La6BiS4 [Cmcm] was studied in r2SCAN+rVV10, where its principal component of the electric field gradient at the bismuth site equals -25.4 ×10²¹ V/m², its (V_xx − V_yy)/V_zz at the Bi site equals 0.16, its Bi NQCC (absolute value) equals 259 MHz and its maximum bismuth nuclear quadrupole resonance (NQR) frequency equals 43.1 MHz. triclinic RuW₂Se₄ (ruthenium tungsten selenide) [P-1, #2] was studied in r2SCAN meta-GGA, where its principal component of the electric field gradient at the ruthenium site equals -3.41 ×10²¹ V/m², its (V_xx − V_yy)/V_zz at the Ru site equals 0.79, its Ru NQCC (absolute value) equals 37.9 MHz and its maximum ruthenium nuclear quadrupole resonance (NQR) frequency equals 10.4 MHz.